First-principles data

PbSb2Te4 (R-3m)
functional: rev-vdW-DF2
total magnetization per formula unit: 0.00 Bohr magnetons

CaY (R-3m)
functional: optB86b-vdW
total magnetization per formula unit: 0.00 Bohr magnetons

Ca2NiN2 (I4/mmm)
functional: mBEEF
total magnetization per formula unit: 0.00 Bohr magnetons

MnPd3Ni12 (P4/mmm)
functional: HISS
remark: another spin order may be lower
total magnetization per formula unit: 15.39 Bohr magnetons

Cs2BaGe4 (R3m)
functional: r2SCAN
total magnetization per formula unit: 0.00 Bohr magnetons

Rb5AuSn4 (P-1)
functional: r2SCAN
total magnetization per formula unit: 0.00 Bohr magnetons

BaNb2O6 (Pmma)
functional: r2SCAN
total magnetization per formula unit: 0.00 Bohr magnetons

Sc3Mn2Ag (P4/mmm)
functional: vdW-DF2
remark: another spin order may be lower
total magnetization per formula unit: 3.02 Bohr magnetons